3R-cuprous ferrite, start: r²SCAN / G₀W₀@r2SCAN / splitting of the conduction edge between the spins by G0W0 from r2SCAN 0.00 eV / splitting of the valence edge between the spins by G0W0 from r2SCAN 0.00 eV